First-principles data

r2SCAN+U run on Ca2NbVO6 (P2_1/c, no. 14) finished: net magnetic moment = 0.00 μB/atom
r2SCAN run on Ca2Ni3AgSb4 (P-4m2, no. 115) finished: states at the Fermi level = 0.37 per eV per atom
r2SCAN run on SrCa2H6 (Immm, no. 71) finished: energy above hull = 39 meV/atom, cohesive energy = 2.85 eV/atom, density = 2.23 g/cm³
r2SCAN run on Pd5AgGa (P4/mmm, no. 123) finished: mean interband ε2 from 800 to 2500 nm = 32
PBEsol run on K2UO4 (I4/mmm), +2% biaxial strain in the (100) plane finished: energy relative to the unstrained cell = 6.161 meV/atom, mean in-plane stress, positive in tension = 2.641 GPa
r2SCAN with independent particles and HSE06's gap, where absorption reaches 1 per μm run on calcite-type AlBO3 (R-3c, no. 167) (remark: by direct transitions alone, 0.60 eV above the indirect gap) finished: photon energy at which absorption reaches 1 per μm = 8.57 eV
r2SCAN run on Mg2Au3Zn (P4/mmm, no. 123), (110) face, terminated by Mg2Au3Zn over Mg2Au3Zn finished: surface energy = 0.88 J/m2
r2SCAN+rVV10 with HSE06 band edges run on BS2 (P2_1/c, no. 14), F replacing S, crystallographic site 4e, x/a = 0.39, y/b = 0.74, z/c = 0.78 finished: unpaired electrons (charge 0) = 1, unpaired electrons (charge -1) = 0.00
r2SCAN+SOC run on Sr4V2O9 (P-3c1, no. 165) finished: valence spin splitting = 0.00 meV, valence spin splitting coefficient α = 0.00 eV Å, conduction spin splitting = 0.00 meV, conduction spin splitting coefficient α = 0.00 eV Å
r2SCAN run on Sc2RhIn8 (P4/mmm, no. 123) finished: bulk modulus = 75 GPa
r2SCAN, from the Fermi surface run on TiNiCu2 (I4/mmm, no. 139) finished: mean plasma frequency = 3.96 eV
r2SCAN run on CaMgAl (Imma) finished: unscreened plasma energy of free electrons = 5.26 eV, least unscreened plasma energy over polarisations = 4.65 eV, lowest plasmon = 11.52 eV, plasmonic quality −ε1/ε2 at 633 nm = 0.81, sunlight absorbed by an opaque piece = 30 %, daylight through a 10 nm film = 33 %
r2SCAN with HSE06 band edges run on SrSiN2 (P2_1/c, no. 14), S replacing N, crystallographic site 4e, x/a = 0.29, y/b = 0.09, z/c = 0.92 (remark: further charges may be stable) finished: emission width at 300 K (hole capture at charge 0) = 0.80 eV
r2SCAN run on NaBS2O8 (P2/c, no. 13) finished: mean electron effective mass = 0.60 m_e
r2SCAN run on Sc8CoZn3 (P6_3mc, no. 186) finished: field gradient Vzz (Co) = 3.32 ×10²¹ V/m², field gradient's asymmetry (Co) = 0.00, quadrupole coupling size (Co) = 33.7 MHz, highest NQR line (Co) = 7.23 MHz, field gradient Vzz (Zn) = 2.12 ×10²¹ V/m², field gradient's asymmetry (Zn) = 0.25
r2SCAN+rVV10 run on a-Ge32As7Se61 (remark: a learned potential made the glass; its conductivities tend to be high) finished: Cahill-Pohl minimum thermal conductivity at 300 K = 0.28 W/(m K), Cahill-Pohl minimum thermal conductivity at high temperature = 0.28 W/(m K), longitudinal speed of sound = 2.33 km/s, transverse speed of sound = 1.27 km/s